Calculated properties

crystal; symmetry; functional; remark; result
HgSO₄; Pmn2₁; revPBE+D3; -; cell volume (Z = 2) 158.8 Å³
Ga₄Al₃P₃Sb₄; R3m; DFT (PBEsol); -; "cell volume (hexagonal axes) 1052 Å³; number of atoms in the cell 42"
ScPtRhIn; F-43m; BEEF-vdW; -; "cell volume 281.4 Å³; number of formula units Z 4; volume per atom 17.59 Å³"
CoNi₃Ge₂Si₂; Pmm2; PET-OMat-S (machine-learned potential); doubtful; cell volume (Z = 2) 197.4 Å³
KGeH₃; P2₁/m; PET-OMAD-S (machine-learned potential); -; "cell volume (Z = 2) 161.8 Å³; volume per atom 16.18 Å³"
PdPtAg₂Cd₄; P4mm; r2SCAN+rVV10; -; cell volume (8 atoms) 140.1 Å³
PbBi₂O₄; R-3m; rVV10; -; "cell volume (hexagonal axes) 421.3 Å³; number of formula units Z 3"
MnBr₂; P-3m1; rev-vdW-DF2; -; "cell volume 78.96 Å³; number of formula units Z 1"
RuPtAgAl₆; P4mm; DFT (PBEsol); -; "cell volume 158.7 Å³; number of formula units Z 1"
body-centered cubic Na; -; DFT (r2SCAN); -; cell volume (2 atoms) 77.10 Å³
InGaSe₂; Pmma; r2SCAN+D3(BJ); -; "cell volume 437.0 Å³; number of formula units Z 4"
VSe; Fm-3m; DFT-LDA; not the ground state; cell volume (Z = 4) 135.9 Å³